crystal	symmetry	case	method	remark	result
SbTe	P-3m1	S substituting for Te (site 2 of 3), 1 in 24	optB88-vdW	doubtful	substitution energy -0.2 eV
indium gallium aluminum arsenide (In2Ga7AlAs10)	P1	start: r²SCAN	G0W0@r²SCAN	-	minimum direct band gap Eg (G0W0 on r2SCAN) 1.42 eV; G₀W₀/r²SCAN gap difference Eg(direct) − Eg(fundamental) 0.00 eV
strontium lanthanum gallium oxide (SrLaGa3O7)	Cmm2	vacancy on the gallium sublattice, Wyck. 4e, frac. coords 0 0.36 0.54, defect's lowest-energy growth limit	r²SCAN with HSE06 band edges	-	energy of formation for net charge +3 with the electron chemical potential at the VBM 1.04 eV; energy of formation for net charge +2 with the electron chemical potential at the VBM 1.40 eV; energy of formation for net charge +1 with the electron chemical potential at the VBM 2.38 eV; energy of formation for net charge 0 with the electron chemical potential at the VBM 4.30 eV; energy of formation for net charge -1 with the electron chemical potential at the VBM 6.42 eV; energy of formation for net charge -2 with the electron chemical potential at the VBM 8.82 eV
intermetallic Ba3Ca2Bi3	P6_3/mcm	-	r²SCAN+rVV10	-	magnetic moment 0.1 μB/atom
intermetallic Ca2Cu2Sn	Immm	-	r2SCAN	-	real part of the relative permittivity at 633 nm -13; imaginary part of the dielectric constant at a wavelength of 633 nm 21
orthorhombic HoFeO3	-	(001) surface, O termination above 2 O and Ho, from the bulk band edges	r²SCAN+U	4f levels left out	conduction band minimum below the vacuum level 2.8 eV
potassium mercury fluoride (K3HgF7)	Cm	-	r2SCAN	-	K 3p orbital occupancy per atom 6.0; band center ε_3p − E_VBM of occupied K states -10.22 eV; Hg 5d orbital occupancy per atom 9.3; band center ε_5d − E_VBM of occupied Hg states -5.56 eV; F 2p orbital occupancy per atom 5.6; band center ε_2p − E_VBM of occupied F states -1.86 eV
iron silicide (Fe11Si)	C2/m	cobalt dopant on an iron site (site 1 of 5), 1-in-33 replacement	PBEsol	-	substitution energy 0.1 eV
thallium scandium iodide (TlSc2I6)	C2/m	-	r²SCAN+rVV10	-	b-axis hole effective mass 3.9 mₑ; effective mass of holes in a direction inclined at 5° to [10−1] 8.0 mₑ
Fe3AsN	I4/mcm	-	r²SCAN + SOC	-	orbital contribution to the N magnetic moment with spins oriented along the c axis 0.003 μ_B; N orbital moment for magnetization along the a axis 0.002 μ_B
intermetallic HfNbMo	Imma	-	r2SCAN	-	mean Bader effective charge QB of Hf 1.23 e; mean Bader effective charge QB of Nb -0.14 e; mean Bader effective charge QB of Mo -1.09 e
intermetallic Pr5NiPb3	P6_3/mcm	-	r2SCAN	-	Pb 6p orbital occupancy per atom 3.0; Pb 6p-band center vs. EF (occupied states) -1.64 eV